Calculated properties

[PBEsol+DMFT] monoclinic Cu₄NiSi₂S₇ in C2, #5, at 1.5 gigapascals: electronic heat capacity coefficient = 34.99 mJ/(mol K²)
[PBEsol+DMFT] (100)-oriented tetragonal PdNiP surface in P4/nmm, #129, 3.6-Å-thick slab: electronic heat capacity coefficient = 5.457 mJ/(mol K²)